r²SCAN + spin-orbit coupling run on Fe8MgLa3 (R3m) finished: bound on the energy product = 172 kJ/m³, spin magnetisation = 0.98 T